Simulation summary

Na4LiAlO4 in C2/c by DFT (PBE) -> formation energy from the elements -1.8 eV/atom
YbAgBi in P63mc by r2SCAN+rVV10 -> formation energy from the elements -0.6 eV/atom
tetragonal Ag$_2$InAu in P4/mmm by DFT (PBE) -> formation energy from the elements -0.1 eV/atom
SrTiN2 in P4/nmm by DFT (r2SCAN) -> formation energy from the elements -1.6 eV/atom